First-principles data

Task: estimate the HSE06+D3 result for Ga12PoS11 (P321, trigonal).
Answer: ΔH_f -0.70 eV per atom

Q: What does HSE06 with spin-orbit coupling where it matters, over all directions give for SrC2 (P42/mmc)?
A: The CBM effective mass is 0.47 m₀.

Task: estimate the r²SCAN+rVV10 result for C4H20I8N2O4Sb2 (P21/c).
Answer: d_NN(H–O) 0.97 Å, d_NN(N–H) 1.04 Å, d_NN(H–C) 1.09 Å, d_NN(H–I) 2.62 Å and d_NN(Sb–I) 2.85 Å

Q: What does HSE06 with spin–orbit coupling give for the AlN/AlxGa1−xN (x = 0.75) heterojunction, (0001) orientation, at the in-plane lattice constant of Al0.75Ga0.25N?
A: The barrier height for electrons going from AlN to Al0.75Ga0.25N is -0.450 eV, the theoretical bandgap of AlN is 5.496 eV and the theoretical bandgap of Al0.75Ga0.25N is 4.920 eV.

Q: What does PET-MAD-S 1.6 (machine-learned potential) give for AgIn2BiI6 (R3, rhombohedral) (remark: without LO-TO splitting)?
A: The highest-frequency Γ mode without LO–TO splitting is 116 1/cm.

Task: estimate the RPBE result for pyrite-type MnS2.
Answer: ΔH_f -0.33 eV per atom
In the lab, MnS2 (Pa-3) shows a formation enthalpy of -223.8 kJ/mol (hauerite, 298 K).

Q: What does DFT (r2SCAN) give for the monoclinic TlGaSe2 (11-2) surface (remark: perhaps lowered by a distortion)?
A: The surface energy per unit area is 0.23 J/m².

Q: What does hybrid DFT (HSE06) give for Zn3STe2 (P3m1, trigonal)?
A: The theoretical E_g^dir is 1.218 eV and the hole conductivity effective mass (directional harmonic mean) is 0.324 m₀.

Q: What does DFT (r2SCAN) give for MgZn2TeO6 (C2/c, monoclinic)?
A: The O 2p PDOS per atom integrated over occupied states is 5.2 and the VBM-referenced center of mass of the occupied O 2p partial DOS is -2.45 eV.

Q: What does DFT (r2SCAN) give for Ac2CuO4 (I4/mmm, tetragonal)?
A: The E_above_hull is 36 meV/atom, the atomisation energy per atom is 5.98 eV per atom, the mass per unit volume is 8.75 g/cm^3 and the formation energy with SOC is -2.790 eV per atom.

Q: What does DFT (r2SCAN) give for Sc7Ta2N7 (P4/nmm)?
A: The shear modulus is 134 GPa and the elastic modulus is 330 GPa.

Q: What does DFT (r2SCAN) give for ScNi2RhB (P4/mmm, tetragonal)?
A: The average QTAIM charge of Sc is 1.67 e, the average QTAIM charge of Ni is -0.28 e, the average QTAIM charge of Rh is -0.81 e and the average QTAIM charge of B is -0.30 e.

Task: estimate the hybrid DFT (HSE06) result for Ga3Se3S (R-3m).
Answer: volume 21.7 A^3/atom

Q: What does DFT (r2SCAN) give for ScNi2 on 6H-SiC(000-1)?
A: The interfacial energy is 1.17 J/m².

Task: estimate the r²SCAN+U result for Fe7(AsO4)6 (P-1, triclinic).
Answer: net magnetization 0.00 μ_B/atom

Task: estimate the DFT (r2SCAN) result for the 99Ru Mössbauer resonance in Ru2NbSn (I4/mmm, tetragonal).
Answer: isomeric shift of ruthenium referred to Ru metal -0.49 mm/s, Ru quadrupole coupling constant -0.02 mm/s, main component V_zz of the EFG tensor at Ru -0.27 ×10²¹ V/m² and (V_xx − V_yy)/V_zz at the Ru site 0.00

Task: estimate the DFT (r2SCAN) result for LiBi3O4At2 (Amm2).
Answer: main component V_zz of the EFG tensor at Li 0.28 ×10²¹ V/m², (V_xx − V_yy)/V_zz at the Li site 0.02, size of the Li NMR quadrupolar coupling C_Q 0.269 MHz, highest zero-field quadrupole resonance frequency of the Li nuclei 0.135 MHz, main component V_zz of the EFG tensor at O -5.62 ×10²¹ V/m² and (V_xx − V_yy)/V_zz at the O site 0.28

Q: What does r²SCAN+rVV10 give for BaCdF4 (C2/c, monoclinic)?
A: The theoretical bandgap is 5.12 eV.

Q: What does r²SCAN+rVV10 give for BaTeSe2 (P-421m, tetragonal)?
A: The net magnetization is 0.00 μ_B/atom.

Q: What does DFT (r2SCAN) give for Sc2RuRh (P4/mmm, tetragonal)?
A: The Sc 3d PDOS per atom integrated over occupied states is 1.8, the E_F-referenced center of mass of the occupied Sc 3d partial DOS is -2.07 eV, the Ru 4d PDOS per atom integrated over occupied states is 7.6, the E_F-referenced center of mass of the occupied Ru 4d partial DOS is -1.79 eV, the Rh 4d PDOS per atom integrated over occupied states is 8.4 and the E_F-referenced center of mass of the occupied Rh 4d partial DOS is -2.44 eV.

Q: What does DFT (r2SCAN) give for the BaTa4O6 (100) surface (P4/mmm, tetragonal) (top layer BaTaO3, then Ta3O3)?
A: The work function is 1.84 eV.

Task: estimate the N12 result for NaYRuH6 (F-43m).
Answer: arithmetic mean of the Voigt and Reuss shear moduli 48.05 GPa, VRH-averaged elastic modulus E 117.5 GPa, single-crystal elastic constant C11 134.3 GPa, single-crystal elastic constant C12 38.81 GPa and single-crystal elastic constant C44 48.24 GPa

Task: estimate the DFT (r2SCAN) result for HfTa2Nb3 (P4/mmm, tetragonal).
Answer: interband imaginary permittivity ε″ at 0.5 eV 91, interband imaginary permittivity ε″ at 0.75 eV 55, interband imaginary permittivity ε″ at 1 eV 28, interband imaginary permittivity ε″ at 1.25 eV 18, interband imaginary permittivity ε″ at 1.5 eV 15 and interband imaginary permittivity ε″ at 2 eV 11

Task: estimate the r²SCAN+U result for Bi2CoFeO6 (P4mm, tetragonal).
Answer: CBM effective mass 2.60 m₀